Computed values

Q: What does MACE-MPA-0 (machine-learned potential) give for PdNiSn in P4/nmm?
A: The elastic constant C11 is 137.0 GPa, the elastic constant C12 is 126.4 GPa, the elastic constant C13 is 116.3 GPa, the elastic constant C33 is 201.8 GPa and the elastic constant C44 is -15.44 GPa.

Task: estimate the DFT (PBEsol) result for Na3VH6 in R-3 (remark: doubtful: the cell is unstable against strain in DFT).
Answer: elastic constant C11 49.61 GPa, elastic constant C12 30.63 GPa, elastic constant C13 16.67 GPa, elastic constant C33 57.18 GPa and elastic constant C44 -8.64 GPa

Q: What does DFT (PBEsol) give for W<sub>2</sub>Ti<sub>4</sub>C<sub>5</sub>Si in P3m1 (remark: doubtful: the cell is unstable against strain in DFT)?
A: The elastic constant C11 is 388.4 GPa, the elastic constant C12 is 190.2 GPa, the elastic constant C13 is 123.3 GPa, the elastic constant C33 is 564.6 GPa and the elastic constant C44 is -84.08 GPa.

Q: What does DFT (PBEsol) give for YCu<sub>5</sub>Sb in P4/mmm (remark: doubtful: the cell is unstable against strain in DFT)?
A: The elastic constant C11 is 65.73 GPa, the elastic constant C12 is 109.8 GPa, the elastic constant C13 is 92.72 GPa, the elastic constant C33 is 116.7 GPa and the elastic constant C44 is 3.95 GPa.

Q: What does HSE06 hybrid DFT give for MgTaIr<sub>2</sub> in P4/mmm (remark: doubtful: the cell is unstable against strain in DFT)?
A: The elastic constant C11 is 123.2 GPa, the elastic constant C12 is 403.2 GPa, the elastic constant C13 is 111.0 GPa, the elastic constant C33 is 308.0 GPa and the elastic constant C44 is 91.28 GPa.

Task: estimate the MACE-MPA-0 (machine-learned potential) result for CaZn<sub>5</sub>Te<sub>6</sub> in P3m1.
Answer: elastic constant C11 61.68 GPa, elastic constant C12 28.85 GPa, elastic constant C13 23.78 GPa, elastic constant C33 75.95 GPa and elastic constant C44 -13.28 GPa

Q: What does r2SCAN0 give for β-NaBH<sub>4</sub> in P4<sub>2</sub>/nmc (remark: in the model cell's axes, which needn't be the real crystal's)?
A: The elastic constant C11 is 44.8 GPa, the elastic constant C12 is 7.6 GPa, the elastic constant C13 is 12.0 GPa, the elastic constant C33 is 49.8 GPa, the elastic constant C44 is 9.9 GPa and the elastic constant C66 is 8.8 GPa.

Task: estimate the r2SCAN meta-GGA result for CsCl-type NH<sub>4</sub>Cl in P-43m.
Answer: elastic constant C11 45.9 GPa, elastic constant C33 45.9 GPa and elastic constant C44 13.6 GPa

Task: estimate the PET-OMat-S (machine-learned potential) result for La3PbN2 in I4/mmm.
Answer: elastic constant C11 98.84 GPa, elastic constant C12 96.64 GPa, elastic constant C13 46.76 GPa, elastic constant C33 116.6 GPa and elastic constant C44 -12.52 GPa

Q: What does MACE-MPA-0 (machine-learned potential) give for MnRhAgSn in F-43m?
A: The elastic constant C11 is 125.0 GPa, the elastic constant C12 is 129.6 GPa and the elastic constant C44 is 55.76 GPa.

Task: estimate the HSE06 hybrid DFT result for Ni in Pm-3n (remark: doubtful: the cell is unstable against strain in DFT).
Answer: elastic constant C11 406.5 GPa, elastic constant C12 79.18 GPa and elastic constant C44 -82.20 GPa

Q: What does MACE-MPA-0 (machine-learned potential) give for Ru<sub>2</sub>NiSi<sub>2</sub> in P3m1?
A: The elastic constant C11 is 127.9 GPa, the elastic constant C12 is 162.0 GPa, the elastic constant C13 is 147.8 GPa, the elastic constant C33 is 276.2 GPa and the elastic constant C44 is 87.85 GPa.

Q: What does r2SCAN meta-GGA give for CaRuB in P4/nmm (remark: doubtful)?
A: The elastic constant C11 is 145.2 GPa, the elastic constant C12 is 41.77 GPa and the Poisson's ratio (Hill average) is 0.218.

Q: What does PET-OMat-S (machine-learned potential) give for Zr<sub>3</sub>Rh in Pm-3n?
A: The elastic constant C11 is 189.8 GPa, the elastic constant C12 is 83.73 GPa and the elastic constant C44 is -9.41 GPa.

Q: What does PET-MAD-S 1.6 (machine-learned potential) give for LiYF<sub>4</sub> in P4/mmm (remark: doubtful: the cell is unstable against strain in DFT)?
A: The elastic constant C11 is 153.9 GPa, the elastic constant C12 is 83.13 GPa, the elastic constant C13 is 26.48 GPa, the elastic constant C33 is 138.2 GPa and the elastic constant C44 is -116.8 GPa.

Q: What does DFT (PBEsol) give for MnRuAuAl in F-43m (remark: doubtful: the cell is unstable against strain in DFT)?
A: The elastic constant C11 is 158.4 GPa, the elastic constant C12 is 201.4 GPa and the elastic constant C44 is 106.1 GPa.